First-principles data

Calculations on interstitial lanthanum (La<sub>i</sub>) in orthorhombic LaV<sub>2</sub>O<sub>6</sub>(IO<sub>3</sub>) (Pbcm) with r²SCAN with HSE06 band edges (remark: further charges may be stable) yield a (+2/+3) level relative to the valence band maximum of 2.45 eV and a (+2/+3) level's depth below the conduction band minimum of 1.51 eV.
With r²SCAN+rVV10, we obtain for amorphous 61.7La<sub>2</sub>O<sub>3</sub>–26.1TiO<sub>2</sub>–12.2Y<sub>2</sub>O<sub>3</sub> (mol%) (remark: a learned potential made the glass) a dens. of 5.788 g/cm³, a Young's modulus of 88.000 GPa, an average cation coordination of 6.264, a mean bond length of 2.374 Å and a formation energy per atom (E<sub>form</sub>) of -3.673 eV/atom.
With HSE, we obtain for MgSc2Cd (Fm-3m) (on the lattice of MgSc2In) a near-Fermi-level density of states (DOS, window half-width ≈ 0.2 eV) of 0.701 states/eV per atom and a Fermi velocity averaged over the Fermi surface of 3.359 10⁵ m/s.
Calculations on hexagonal Ti<sub>2</sub>MnFe<sub>3</sub> (P6<sub>3</sub>/mmc) with r²SCAN yield an imaginary part of the interband dielectric function at 0.5 eV of 61, an imaginary part of the interband dielectric function at 0.75 eV of 62, an imaginary part of the interband dielectric function at 1 eV of 40, an imaginary part of the interband dielectric function at 1.25 eV of 38, an imaginary part of the interband dielectric function at 1.5 eV of 36 and an imaginary part of the interband dielectric function at 2 eV of 32.